Computed values

* Pd2Sr3Ba2 (space group C2/m): r2SCAN CIELAB lightness 78, CIE a* -1, yellowness (b*) 14, CIELAB chroma C* 14
* SrAgZn2Al (space group Imm2): r2SCAN CIELAB lightness 88, CIE a* -5, yellowness (b*) 7, CIELAB chroma C* 9
* GaAgV4C2 (space group P-6m2): r2SCAN CIELAB lightness 77, CIE a* 1, yellowness (b*) 2, CIELAB chroma C* 2
* tetragonal FeMnAs: r2SCAN CIELAB lightness 77, CIE a* 0.00, yellowness (b*) 5, CIELAB chroma C* 5